DFT results

Compound, Symmetry, Case, Method, Result
γ′-GaSe, R-3m, at 600 K, r²SCAN+rVV10, median vg of heat-carrying phonons along the κ_max direction 1.8 km/s; median relaxation time of heat-carrying phonons along the highest-κ direction 21 ps
MgNb2S4, Pnnm, at 300 K, DFT (r2SCAN), median vg of heat-carrying phonons along the κ_max direction 2.8 km/s; median relaxation time of heat-carrying phonons along the highest-κ direction 12 ps
ordered AuTe0.5S0.5, Cm, at 600 K, r²SCAN+rVV10, median heat-carrier speed in the least thermally conductive direction 0.70 km/s; median lifetime of the phonons responsible for heat conduction along the hardest heat-flow direction 11 ps
MnOF, Imma, at 600 K, r²SCAN+U, median heat-carrier speed in the least thermally conductive direction 2.0 km/s; median lifetime of the phonons responsible for heat conduction along the hardest heat-flow direction 3.3 ps